Computed values

BLYP run on Tl2ZnF4 (space group I4/mmm) finished: volume of the unit cell = 260.3 Å³, number of formula units Z = 2, volume per atom = 18.60 Å³
r2SCAN+rVV10 run on EuGeHgSe4 (space group Ama2, #40) finished: volume of the unit cell (28 atoms) = 752.4 Å³
GGA-PBEsol run on wurtzite InP (space group P63mc) finished: volume of the unit cell (Z = 2) = 101.1 Å³
GGA-PBE run on La4MnFe3Si4 (space group P-4m2) (remark: doubtful) finished: volume of the unit cell (12 atoms) = 246.1 Å³
r2SCAN meta-GGA run on AsCd3I3 (space group R3m, #160) finished: volume of the unit cell (hexagonal axes, Z = 3) = 778.3 Å³, volume per atom = 37.06 Å³
r2SCAN+rVV10 run on N3TiZr2 (space group Immm, #71) finished: volume of the unit cell = 134.6 Å³, number of formula units Z = 2, volume per atom = 11.22 Å³
r2SCAN meta-GGA run on Ag2HfHgSTe3 (space group Cm, #8) finished: volume of the unit cell = 499.2 Å³, number of atoms in the cell = 16
GGA-PBEsol run on B4GaInTi3 (space group Pmn21, #31) finished: volume of the unit cell (18 atoms) = 214.0 Å³, volume per atom = 11.89 Å³
GGA-PBE run on fluorite-type Al2Cu finished: volume of the unit cell = 194.4 Å³, number of atoms in the cell = 12, volume per atom = 16.20 Å³
PET-OMAD-S (machine-learned potential) run on Al2Ru (space group P-3m1) finished: volume of the unit cell = 43.88 Å³, number of atoms in the cell = 3
GGA-PBEsol run on AlIrMgRh (space group F-43m, #216) finished: volume of the unit cell = 220.4 Å³, number of formula units Z = 4
r2SCAN+rVV10 run on BaSe·2H2O (space group P4mm, #99) finished: volume of the unit cell = 107.3 Å³, number of formula units Z = 1, volume per atom = 13.41 Å³
DFT-LDA run on AuPdSb4 (space group P4/mmm, #123) finished: volume of the unit cell (Z = 1) = 146.9 Å³
optB88-vdW run on B2 MoTa finished: volume of the unit cell (2 atoms) = 33.60 Å³, volume per atom = 16.80 Å³
r2SCAN meta-GGA run on CInZr3 (space group Cmcm, #63) finished: volume of the unit cell = 383.2 Å³, number of formula units Z = 4
GGA-PBEsol run on BiRbS2 (space group R-3m, #166) finished: volume of the unit cell (hexagonal axes) = 336.3 Å³, number of formula units Z = 3